nickel manganese iodide (NiMnI6) (space group C2/m) by r²SCAN+U+rVV10 => E_above_hull 149 meV atom⁻¹, density of states at the Fermi level 0.51 per eV per atom, band-structure Sommerfeld coefficient γ_band 9.60 mJ/(mol K²), density 5.43 g/cm³, ΔE_f with SOC -0.283 eV atom⁻¹